Calculated properties

CaCu3O4 (space group Pm-3n)
functional: r²SCAN+U
volume of the conventional unit cell (16 atoms): 171.5 Å³

WRu2Ni (space group No. 123)
functional: r2SCAN
volume of the conventional unit cell: 53.18 Å³
number of atoms in the cell: 4
volume per atom: 13.29 Å³

Zn3As2S2Cl8 (space group C2/m)
functional: PBEsol
volume of the conventional unit cell: 807.9 Å³
number of formula units Z: 2

ordered HgTe0.5Se0.5 (space group No. 115)
functional: PBE
volume of the conventional unit cell: 136.6 Å³
number of atoms in the cell: 4

In5AlN6 (space group No. 146)
functional: GFN1-xTB (tight binding)
volume of the conventional unit cell (hexagonal axes, 36 atoms): 594.2 Å³
volume per atom: 16.50 Å³

CaV3O8 (space group No. 12)
functional: r²SCANh
volume of the conventional unit cell (24 atoms): 316.8 Å³

SbAsO3 (space group No. 33)
functional: r2SCAN
volume of the conventional unit cell (20 atoms): 334.2 Å³

SnGeSSe (space group No. 26)
functional: PET-OMat-S (machine-learned potential)
volume of the conventional unit cell (8 atoms): 201.4 Å³

potassium calcium iodide (space group No. 63)
functional: r2SCAN
volume of the conventional unit cell (Z = 4): 814.6 Å³

MgZnSe2 (space group No. 166)
functional: SCAN
volume of the conventional unit cell (hexagonal axes): 234.9 Å³
number of formula units Z: 3

CaAl2Si2-type BaMg2As2
functional: LDA
volume of the conventional unit cell (Z = 1): 129.7 Å³

ordered NbW0.5Mo0.5 (space group No. 10)
functional: LDA
volume of the conventional unit cell: 63.84 Å³
number of atoms in the cell: 4
volume per atom: 15.96 Å³

paraelectric lithium niobate
functional: r²SCANh
volume of the conventional unit cell (hexagonal axes, 30 atoms): 315.9 Å³

LiCa2RuO6 (space group No. 87)
functional: WC
volume of the conventional unit cell (Z = 2): 219.0 Å³
volume per atom: 10.95 Å³

TiHf3Mo2C3 (space group No. 156)
functional: optPBE-vdW
volume of the conventional unit cell: 131.0 Å³
number of atoms in the cell: 9

Nb2CIn MAX phase (space group P63/mmc)
functional: MACE-MPA-0 (machine-learned potential)
volume of the conventional unit cell: 130.1 Å³
number of atoms in the cell: 8